Calculated properties

r²SCAN run on SrYMgIn (F-43m) finished: imaginary part of the interband dielectric function at 0.5 eV = 27, imaginary part of the interband dielectric function at 0.75 eV = 68, imaginary part of the interband dielectric function at 1 eV = 20, imaginary part of the interband dielectric function at 1.25 eV = 19, imaginary part of the interband dielectric function at 1.5 eV = 21, imaginary part of the interband dielectric function at 2 eV = 18
r²SCAN run on Cu3Ag (R-3m) finished: imaginary part of the interband dielectric function at 0.5 eV = 16, imaginary part of the interband dielectric function at 0.75 eV = 3.6, imaginary part of the interband dielectric function at 1 eV = 1.6, imaginary part of the interband dielectric function at 1.25 eV = 0.93, imaginary part of the interband dielectric function at 1.5 eV = 0.62, imaginary part of the interband dielectric function at 2 eV = 5.7
r²SCAN run on Y₆SbP₂S₃ (C2/m) finished: imaginary part of the interband dielectric function at 0.5 eV = 46, imaginary part of the interband dielectric function at 0.75 eV = 13, imaginary part of the interband dielectric function at 1 eV = 4.9, imaginary part of the interband dielectric function at 1.25 eV = 2.8, imaginary part of the interband dielectric function at 1.5 eV = 2.0, imaginary part of the interband dielectric function at 2 eV = 2.5
r²SCAN run on Nb₄SiB (P4/mcc) finished: imaginary part of the interband dielectric function at 0.5 eV = 46, imaginary part of the interband dielectric function at 0.75 eV = 43, imaginary part of the interband dielectric function at 1 eV = 39, imaginary part of the interband dielectric function at 1.25 eV = 35, imaginary part of the interband dielectric function at 1.5 eV = 36, imaginary part of the interband dielectric function at 2 eV = 28
r²SCAN run on Ir₂TaGe₂ (Pnnm) finished: imaginary part of the interband dielectric function at 3 eV = 21, imaginary part of the interband dielectric function at 5 eV = 16
r²SCAN run on Zn₂Sr₃Ge₄ (C2/m) finished: imaginary part of the interband dielectric function at 3 eV = 15, imaginary part of the interband dielectric function at 5 eV = 7.0
r²SCAN run on Ni₉Ta₂La (R3̄m) finished: imaginary part of the interband dielectric function at 0.5 eV = 111, imaginary part of the interband dielectric function at 0.75 eV = 77, imaginary part of the interband dielectric function at 1 eV = 69, imaginary part of the interband dielectric function at 1.25 eV = 52, imaginary part of the interband dielectric function at 1.5 eV = 44, imaginary part of the interband dielectric function at 2 eV = 29
r²SCAN run on Sc2CrB6 (Pbam) finished: imaginary part of the interband dielectric function at 0.5 eV = 40, imaginary part of the interband dielectric function at 0.75 eV = 22, imaginary part of the interband dielectric function at 1 eV = 23, imaginary part of the interband dielectric function at 1.25 eV = 22, imaginary part of the interband dielectric function at 1.5 eV = 19, imaginary part of the interband dielectric function at 2 eV = 16
r²SCAN run on Ga₂CuIr₄Sc (P4/mmm) finished: imaginary part of the interband dielectric function at 3 eV = 19, imaginary part of the interband dielectric function at 5 eV = 13
r²SCAN run on MgPd4Zn2Ge (P4/mmm) finished: imaginary part of the interband dielectric function at 0.5 eV = 59, imaginary part of the interband dielectric function at 0.75 eV = 40, imaginary part of the interband dielectric function at 1 eV = 19, imaginary part of the interband dielectric function at 1.25 eV = 11, imaginary part of the interband dielectric function at 1.5 eV = 7.6, imaginary part of the interband dielectric function at 2 eV = 6.8
r²SCAN run on CuNi₂Hf₃ (Cmmm) finished: imaginary part of the interband dielectric function at 0.5 eV = 80, imaginary part of the interband dielectric function at 0.75 eV = 52, imaginary part of the interband dielectric function at 1 eV = 28, imaginary part of the interband dielectric function at 1.25 eV = 18, imaginary part of the interband dielectric function at 1.5 eV = 13, imaginary part of the interband dielectric function at 2 eV = 10
r²SCAN run on Ga₃IrCa₄ (Pmm2) finished: imaginary part of the interband dielectric function at 3 eV = 9.8, imaginary part of the interband dielectric function at 5 eV = 4.4
r²SCAN run on Pd₄Zr₃P₃ (Pnma) finished: imaginary part of the interband dielectric function at 0.5 eV = 40, imaginary part of the interband dielectric function at 0.75 eV = 32, imaginary part of the interband dielectric function at 1 eV = 28, imaginary part of the interband dielectric function at 1.25 eV = 24, imaginary part of the interband dielectric function at 1.5 eV = 23, imaginary part of the interband dielectric function at 2 eV = 23
r²SCAN run on Mg3Ag4 (I4/mmm) finished: imaginary part of the interband dielectric function at 0.5 eV = 78, imaginary part of the interband dielectric function at 0.75 eV = 24, imaginary part of the interband dielectric function at 1 eV = 9.8, imaginary part of the interband dielectric function at 1.25 eV = 5.5, imaginary part of the interband dielectric function at 1.5 eV = 4.2, imaginary part of the interband dielectric function at 2 eV = 12
r²SCAN run on AlCu (P6̄m2) finished: imaginary part of the interband dielectric function at 0.5 eV = 12, imaginary part of the interband dielectric function at 0.75 eV = 35, imaginary part of the interband dielectric function at 1 eV = 55, imaginary part of the interband dielectric function at 1.25 eV = 52, imaginary part of the interband dielectric function at 1.5 eV = 44, imaginary part of the interband dielectric function at 2 eV = 35
r²SCAN run on Mg2IrGa (P63/mmc) finished: imaginary part of the interband dielectric function at 3 eV = 7.7, imaginary part of the interband dielectric function at 5 eV = 7.6
r2SCAN+rVV10 run on Ga₂AgSe₄ (P4̄2m) finished: imaginary part of the interband dielectric function at 3 eV = 1.5, imaginary part of the interband dielectric function at 5 eV = 8.1
r²SCAN run on Ni₂LaBaP₂ (P3̄m1) finished: imaginary part of the interband dielectric function at 3 eV = 7.6, imaginary part of the interband dielectric function at 5 eV = 5.5
r²SCAN run on In₃YSr₂ (Cmmm) finished: imaginary part of the interband dielectric function at 0.5 eV = 56, imaginary part of the interband dielectric function at 0.75 eV = 29, imaginary part of the interband dielectric function at 1 eV = 20, imaginary part of the interband dielectric function at 1.25 eV = 18, imaginary part of the interband dielectric function at 1.5 eV = 19, imaginary part of the interband dielectric function at 2 eV = 21
r²SCAN run on Ir₅La₂Ge₄ (Fmmm) finished: imaginary part of the interband dielectric function at 3 eV = 11, imaginary part of the interband dielectric function at 5 eV = 7.8
r²SCAN run on In₂Ir₃Mg (P4/mmm) finished: imaginary part of the interband dielectric function at 0.5 eV = 29, imaginary part of the interband dielectric function at 0.75 eV = 21, imaginary part of the interband dielectric function at 1 eV = 19, imaginary part of the interband dielectric function at 1.25 eV = 21, imaginary part of the interband dielectric function at 1.5 eV = 20, imaginary part of the interband dielectric function at 2 eV = 17
r²SCAN run on Pt₃BaP₃ (Pm3̄n) finished: imaginary part of the interband dielectric function at 3 eV = 4.3, imaginary part of the interband dielectric function at 5 eV = 6.3
r2SCAN+rVV10 run on BiZnBa₂As (Cmc2₁) finished: imaginary part of the interband dielectric function at 3 eV = 15, imaginary part of the interband dielectric function at 5 eV = 7.4
r²SCAN run on AlTi₅Sb₂ (I4/mcm) finished: imaginary part of the interband dielectric function at 3 eV = 14, imaginary part of the interband dielectric function at 5 eV = 8.9